- NbTa₂SiC₄ (P3m1): GGA-PBEsol volume of the unit cell 103.6 Å³, number of formula units Z 1
- Sb₃Te₂ (R-3m): r²SCAN volume of the unit cell (hexagonal axes, Z = 3) 485.7 Å³
- AuAlS2 (I-42d): PBEsol+D3 volume of the unit cell 322.3 Å³, number of formula units Z 4
- intermetallic Ni₃Pt₂Ga (Cmmm): GGA-PBEsol volume of the unit cell (12 atoms) 149.4 Å³, volume per atom 12.45 Å³
- yttrium silver telluride (YAgTe₂) (P2₁/c): r2SCAN+rVV10 volume of the unit cell 494.7 Å³, number of formula units Z 4, volume per atom 30.92 Å³
- CrFeGeSe₄ (P4₁22): r²SCAN volume of the unit cell (Z = 4) 604.5 Å³
- bct In: HSE03 volume of the unit cell 53.54 Å³, number of atoms in the cell 2, volume per atom 26.77 Å³
- Sn₄Si₇C (Pm): PET-OMAD-S (machine-learned potential) volume of the unit cell (12 atoms) 264.0 Å³
- TaW (Fd-3m): GGA-PBEsol volume of the unit cell 264.1 Å³, number of formula units Z 8
- vanadium tantalum sulfide (VTaS₄) (P2₁2₁2): r²SCAN volume of the unit cell (12 atoms) 219.0 Å³
- normal spinel Mg2TiO4 (Fd-3m): PBE+U volume of the unit cell 620.8 Å³, number of atoms in the cell 56, volume per atom 11.09 Å³
- intermetallic AgCu₂AuSn₂ (I4mm): HSE volume of the unit cell (12 atoms) 220.9 Å³, volume per atom 18.41 Å³
- cesium rubidium osmium oxide (CsRbOsO₄) (I-4): GGA-PBEsol volume of the unit cell 368.5 Å³, number of formula units Z 2, volume per atom 26.32 Å³
- gold aluminum oxide (AuAlO₂) (R-3m): r2SCAN+rVV10 volume of the unit cell (hexagonal axes, 12 atoms) 132.4 Å³
- rocksalt AlN: PET-MAD-S 1.6 (machine-learned potential) volume of the unit cell (8 atoms) 65.88 Å³
- scandium silver telluride (ScAgTe₂) (P2/m): GGA-PBEsol volume of the unit cell 221.5 Å³, number of formula units Z 2
- intermetallic Li₄SmHgTl₄ (P4/m): r²SCAN volume of the unit cell (10 atoms) 219.6 Å³, volume per atom 21.96 Å³
- CuAlS2 (R3m): PET-OMat-S (machine-learned potential) volume of the unit cell (hexagonal axes, Z = 3) 226.6 Å³
- CdGe2Te3 (Immm): r2SCAN+rVV10 volume of the unit cell 319.6 Å³, number of formula units Z 2
- intermetallic RhGa₂ (P4/mmm): vdW-DF3-opt2 volume of the unit cell (3 atoms) 51.28 Å³, volume per atom 17.09 Å³
- manganese nitride (Mn₆N) (P-31m): r²SCAN volume of the unit cell 68.62 Å³, number of formula units Z 1
- BaY (P-3m1): HSE volume of the unit cell 178.4 Å³, number of formula units Z 2, volume per atom 44.59 Å³
- strontium iron oxide (SrFeO₂) (P4/mmm): PET-OMat-S (machine-learned potential) volume of the unit cell 57.33 Å³, number of formula units Z 1
- intermetallic CaAg₃Al₂ (Cmmm): PET-OMAD-S (machine-learned potential) volume of the unit cell (12 atoms) 227.6 Å³
- Al₅AsTe₂Se₂ (Immm): r²SCAN volume of the unit cell (Z = 2) 437.6 Å³
- KAsO₂ (R-3m): GGA-PBEsol volume of the unit cell (hexagonal axes, 12 atoms) 168.9 Å³, volume per atom 14.07 Å³
- Cs2CoReO6 (P1): r2SCAN+U volume of the unit cell 858.8 Å³, number of formula units Z 4
- Zn₂Cd₄Se₂TeS₃ (P1): Stillinger-Weber (force field) volume of the unit cell 305.4 Å³, number of atoms in the cell 12
- Zn₆SeTe₅ (P3m1): MACE-MPA-0 (machine-learned potential) volume of the unit cell 346.5 Å³, number of formula units Z 1
- SnSiGe₂ (P-4m2): r²SCAN volume of the unit cell 396.2 Å³, number of formula units Z 4
- potassium fluoride (KF) (Fm-3m): AM05 volume of the unit cell 155.7 Å³, number of atoms in the cell 8, volume per atom 19.46 Å³
- Y2H2SOSe2 (Pm): LDA volume of the unit cell (8 atoms) 139.8 Å³